Simulation summary

When Y2TiInN (space group P4/mmm, No. 123) is calculated with r2SCAN, the unit cell volume is 100.3 Å³, the number of formula units Z is 1 and the volume per atom is 20.06 Å³.
We ran PBE on GeSc2SeTe3 (space group Imm2) and found that its unit-cell volume (14 atoms) is 393.4 Å³.
When Li4SrBi2 (space group R-3m, No. 166) is calculated with r2SCAN, the volume of the unit cell (hexagonal axes, Z = 3) is 514.4 Å³ and the volume per atom is 24.50 Å³.
When WSi (space group P213, No. 198) is calculated with PBEsol, the cell volume V (Z = 4) is 114.0 Å³.
We ran r2SCAN+rVV10 on ZnIn6As4Se4 (space group F-43m, No. 216) and found that its volume of the unit cell (Z = 4) is 1676 Å³ and its volume per atom is 27.94 Å³.
We ran rev-vdW-DF2 on defect chalcopyrite HgAl2Te4 and found that its cell volume V is 454.9 Å³, its number of atoms in the cell is 14 and its volume per atom is 32.49 Å³.
We ran r2SCAN on Cd3STe2 (space group P-3m1, No. 164) and found that its cell volume is 152.4 Å³, its number of atoms in the cell is 6 and its volume per atom is 25.41 Å³.
We ran SG4 on CsYO2 (space group R-3m, No. 166) and found that its unit cell volume (hexagonal axes, 12 atoms) is 216.4 Å³ and its volume per atom is 18.03 Å³.
When TaRe2 (space group P-3m1, No. 164) is calculated with r2SCAN, the cell volume V is 47.06 Å³, the number of atoms in the cell is 3 and the volume per atom is 15.69 Å³.
We ran PBEsol on Sr4Mn4Sn3Ge (space group I4mm, No. 107) (remark: not the ground state) and found that its unit cell volume (24 atoms) is 611.1 Å³ and its volume per atom is 25.46 Å³.
When MgCo2P2 (space group I4/mmm) is calculated with r2SCAN+rVV10, the unit-cell volume is 124.4 Å³ and the number of atoms in the cell is 10.
When Hf2NbNi4Ge4 (space group Immm, No. 71) is calculated with MACE-MPA-0 (machine-learned potential), the cell volume V is 324.0 Å³ and the number of atoms in the cell is 22.
We ran LAK on rock-salt CaTe (space group Fm-3m) and found that its cell volume V (8 atoms) is 268.3 Å³ and its volume per atom is 33.54 Å³.
When double perovskite Ba2InSbO6 is calculated with r2SCAN, the conventional cell volume (40 atoms) is 570.0 Å³ and the volume per atom is 14.25 Å³.
When Zn2SnSiO6 (space group R3, No. 146) is calculated with SevenNet-l3i5+D3(BJ) (machine-learned potential), the unit cell volume (hexagonal axes) is 310.6 Å³ and the number of atoms in the cell is 30.
When CuInS2 (space group P3m1, No. 156) is calculated with SOGGA, the unit cell volume is 74.51 Å³ and the number of atoms in the cell is 4.